Simulation summary

MgV2Se4 (space group C2/m)
functional: r2SCAN+rVV10
volume of the unit cell: 286.6 Å³
number of atoms in the cell: 14

Cd2Pb4TeSSe4 (space group C2)
functional: DFT (r2SCAN)
volume of the unit cell: 668.3 Å³
number of formula units Z: 2
volume per atom: 27.84 Å³

Ag2SiS3 (space group Cmc21)
functional: r2SCAN+rVV10
volume of the unit cell: 501.1 Å³
number of atoms in the cell: 24
volume per atom: 20.88 Å³

intermetallic Ru2RhNi2Ti5 (space group R-3m)
functional: DFT-PBEsol
volume of the unit cell (hexagonal axes): 414.1 Å³
number of atoms in the cell: 30

cadmium magnesium sulfide (Cd2MgS3) (space group P3m1)
functional: DFT-PBEsol
volume of the unit cell: 144.2 Å³
number of formula units Z: 1

zirconium rhodium sulfide (Zr3RhS) (space group Cmcm)
functional: DFT (r2SCAN)
volume of the unit cell: 392.0 Å³
number of atoms in the cell: 20

indium gallium oxide (InGa3O6) (space group R3m)
functional: HSE06+D3
volume of the unit cell (hexagonal axes): 319.2 Å³
number of formula units Z: 3

Zn4Pb6Se2TeS7 (space group Pm)
functional: DFT (r2SCAN)
volume of the unit cell: 517.7 Å³
number of formula units Z: 1
volume per atom: 25.89 Å³

intermetallic NaCaBi (space group F-43m)
functional: DFT (r2SCAN)
volume of the unit cell (Z = 4): 419.3 Å³
volume per atom: 34.94 Å³

T2-phase NbNaO3
functional: DFT-PBEsol
volume of the unit cell: 118.0 Å³
number of atoms in the cell: 10
volume per atom: 11.80 Å³

BaSi2 (space group P6/mmm)
functional: DFT (r2SCAN)
volume of the unit cell: 74.99 Å³
number of atoms in the cell: 3
volume per atom: 25.00 Å³

In2BN3 (space group P3m1)
functional: PET-OMat-S (machine-learned potential)
volume of the unit cell (Z = 2): 152.6 Å³
volume per atom: 12.72 Å³